Mg2Ag5Sn (P4/mmm) | DFT-r2SCAN | mass per unit volume: 7.99 g/cm³ | energy above the convex hull of competing phases: 17 meV per atom | E_coh per atom: 2.74 eV/atom | D(EF): 0.27 per eV per atom
PbFe2(P2O7)2 (P-1) | r2SCAN+U | effective DOS Nv (T = 300 K): 1.6e+20 cm^-3 | energy offset ΔE to the next same-spin valence band: 0.08 eV | separation of the valence-band edges of the two spin channels: 0.03 eV
Y6Ni2Zn (Immm) | DFT-r2SCAN | Im ε_inter at ħω = 0.5 eV: 57 | Im ε_inter at ħω = 0.75 eV: 49 | Im ε_inter at ħω = 1 eV: 38 | Im ε_inter at ħω = 1.25 eV: 29 | Im ε_inter at ħω = 1.5 eV: 26 | Im ε_inter at ħω = 2 eV: 17
Pb2Nb2O3(SeO3)4 (C2/c) | HSE06, corrected for spin-orbit coupling | theoretical electronic band gap: 3.99 eV [measured: Pb2Nb2O3(SeO3)4 (monoclinic): band gap = 3.15 eV]
GdV2O4 (C2) | r2SCAN+U | electron effective mass along [100]: 4.7 m0 | me* along b: 7.8 m0 | electron effective mass perpendicular to the ab plane: 28 m0
anti-bixbyite triberyllium dinitride | DFT-r2SCAN | average Bader volume of Be: 1.4 Å3 | average Bader volume of N: 14.5 Å3
Zr4GaC3 (P63/mmc) | DFT-r2SCAN | PDOS(EF) of zirconium 4d orbitals per eV per atom of Zr: 0.26 | PDOS(EF) of gallium 4s orbitals per eV per atom of Ga: 0.022 | PDOS(EF) of gallium 4p orbitals per eV per atom of Ga: 0.19 | PDOS(EF) of carbon 2p orbitals per eV per atom of C: 0.037
Ba2Cu3AmO6 (P4/mmm) | DFT-HSE06 | theoretical electronic band gap: 1.70 eV
In2Al3As2Sb3 (Imm2), on the lattice of In2Ga3As2Sb3 | DFT-r2SCAN | theoretical electronic band gap: 1.00 eV
CdSiTe3 (C222_1) | G0W0@r2SCAN (with r2SCAN's spin-orbit coupling added) | minimum vertical band gap from one-shot GW with spin-orbit coupling: 2.01 eV | theoretical G0W0+SOC direct–fundamental gap difference: 0.00 eV
Sb2TeSe2 (R3m), Se_Te, defect formation energy minimized over growth conditions | r2SCAN+rVV10 with HSE06 band edges | defect formation energy with EF halfway between the VBM and CBM: 0.10 eV
Bi2Te2O5(TeO3)2 (P2_1/c), Bi_Te, Wyckoff position 4e (0.18, 0.64, 0.07), at the chemical potential limit most favorable to the defect | r2SCAN with HSE06 band edges | formation energy (charge -1, Fermi level at VBM): 2.47 eV
CuSnSb2 (I-42d), (110) surface, 10.9 Å film | DFT-r2SCAN | average nearest-neighbor distance: 2.587 Å | film thickness (nucleus to nucleus): 9.496 Å | min. internuclear distance: 2.495 Å
orthorhombic AlGaN2(100) [wurtzite (11-20)] on cubic Si(110), coincidence cell 2 | r2SCAN+rVV10 with HSE06 band edges | valence band offset of AlGaN2 with respect to Si: -2.39 eV | conduction band offset of AlGaN2 with respect to Si: 0.884 eV
hexagonal GaN(10-10) covered by trigonal SiO2(10-10) | r2SCAN+rVV10 | closest atomic contact across the interface: 1.78 Å
BiAsO3 (P2_1/m) | r2SCAN+rVV10 | E_hull: 98 meV per atom | E_coh per atom: 4.13 eV/atom | mass per unit volume: 6.84 g/cm³ | ΔEf with SOC: -1.207 eV/atom